First-principles data

When HfZr2TiSe8 (P-4m2) is calculated with PBE, the unit cell volume is 282.4 Å³ and the number of atoms in the cell is 12.
When SrRu2GeAs (I4mm) is calculated with PET-OMat-S (machine-learned potential), the unit cell volume is 197.1 Å³ and the number of formula units Z is 2.
When SrLa2Te2F4 (I4/mmm) is calculated with SevenNet-0+D3(BJ) (machine-learned potential), the unit cell volume is 377.6 Å³ and the number of formula units Z is 2.
We ran HSE06 on orthorhombic ordered PbSnSe<sub>1.5</sub>Te<sub>0.5</sub> (Pmmm) and found that its unit cell volume (8 atoms) is 236.6 Å³ and its volume per atom is 29.58 Å³.
We ran r2SCAN on hexagonal InGaScP<sub>3</sub> (P6<sub>3</sub>mc) and found that its unit cell volume (Z = 2) is 289.3 Å³.
When beta-tin nitride is calculated with r2SCAN, the unit cell volume (Z = 2) is 233.6 Å³.
We ran r2SCAN on orthorhombic Ag<sub>2</sub>Te (silver telluride) (Pnma) and found that its unit cell volume is 292.9 Å³, its number of formula units Z is 4 and its volume per atom is 24.41 Å³.
We ran HSE06 on monoclinic CoCu<sub>4</sub> (C2/m) (remark: doubtful) and found that its unit cell volume (Z = 2) is 119.3 Å³.
We ran r2SCAN on orthorhombic Co<sub>3</sub>RhIr<sub>4</sub> (Pmma) and found that its unit cell volume (Z = 2) is 209.3 Å³.
When hexagonal Zr<sub>5</sub>Al (P-62m) is calculated with r2SCAN, the unit cell volume (Z = 1) is 132.7 Å³.
We ran HSE06+D3 on orthorhombic Bi<sub>2</sub>I<sub>4</sub>O<sub>13</sub> (P2<sub>1</sub>2<sub>1</sub>2<sub>1</sub>) and found that its unit cell volume (76 atoms) is 1157 Å³ and its volume per atom is 15.22 Å³.
When rhombohedral CaCu<sub>4</sub>As<sub>2</sub> (R-3m) is calculated with HSE06, the unit cell volume (hexagonal axes, Z = 3) is 341.4 Å³.
When tetragonal La<sub>16</sub>Pd<sub>15</sub>GeSb<sub>32</sub> (I-42m) is calculated with r2SCAN+rVV10, the unit cell volume (128 atoms) is 3276 Å³.
We ran r2SCAN on rock-salt TiC (Fm-3m) and found that its unit cell volume (Z = 4) is 81.36 Å³ and its volume per atom is 10.17 Å³.
When tetragonal Ti<sub>4</sub>NiBe (P4/mmm) is calculated with r2SCAN+rVV10, the unit cell volume (Z = 1) is 85.68 Å³.
We ran r2SCAN on W3SeF16 (P1) and found that its unit cell volume is 336.6 Å³, its number of formula units Z is 1 and its volume per atom is 16.83 Å³.
We ran PBEsol on SrPd2Ge2 (I4/mmm) and found that its unit cell volume is 194.4 Å³ and its number of formula units Z is 2.
When orthorhombic Ca<sub>2</sub>HfOS<sub>3</sub> (Immm) is calculated with PBEsol, the unit cell volume (Z = 2) is 287.2 Å³.
We ran WC on zinc-blende InAs (F-43m) and found that its unit cell volume (Z = 4) is 230.0 Å³.
When hexagonal Co<sub>6</sub>In<sub>2</sub>SnSb (P-6m2) is calculated with PBEsol, the unit cell volume (10 atoms) is 150.6 Å³.
When MnFe2Ni9 (P-3m1) is calculated with PBEsol, the unit cell volume (12 atoms) is 128.1 Å³.
When orthorhombic La<sub>2</sub>TaN<sub>3</sub>O (Immm) is calculated with LDA, the unit cell volume (14 atoms) is 200.8 Å³.
We ran PBEsol on monoclinic RbAlPBr (Cc) and found that its unit cell volume (16 atoms) is 498.5 Å³ and its volume per atom is 31.15 Å³.
When monoclinic Ru<sub>5</sub>Ge<sub>2</sub>Si<sub>3</sub> (P2/m) is calculated with PBEsol, the unit cell volume is 128.2 Å³ and the number of formula units Z is 1.
We ran PET-OMat-S (machine-learned potential) on triclinic ordered Al<sub>0.25</sub>In<sub>0.5</sub>Ga<sub>0.25</sub>P<sub>0.75</sub>As<sub>0.25</sub> (P1) and found that its unit cell volume is 387.6 Å³, its number of atoms in the cell is 16 and its volume per atom is 24.23 Å³.
When monoclinic Mg<sub>4</sub>Ru<sub>3</sub>B<sub>5</sub> (C2) is calculated with r2SCAN, the unit cell volume (Z = 2) is 293.8 Å³.
When rhombohedral CsTl<sub>2</sub>InCl<sub>6</sub> (R3) is calculated with HSE06, the unit cell volume (hexagonal axes, 30 atoms) is 1092 Å³ and the volume per atom is 36.39 Å³.
When Co2GeF8 (P-1) is calculated with r2SCAN+U, the unit cell volume is 126.7 Å³ and the number of atoms in the cell is 11.
We ran rSCAN on hexagonal LiBaBi (P-6m2) and found that its unit cell volume is 102.3 Å³, its number of atoms in the cell is 3 and its volume per atom is 34.08 Å³.
We ran r2SCAN+U on ZrTiO3 (P212121) and found that its unit cell volume (Z = 16) is 967.2 Å³.
We ran MACE-MPA-0 (machine-learned potential) on TiZnSn (P63/mmc) and found that its unit cell volume is 105.7 Å³ and its number of atoms in the cell is 6.
When rock-salt zirconium nitride (Fm-3m) is calculated with PBE, the unit cell volume (Z = 4) is 97.08 Å³.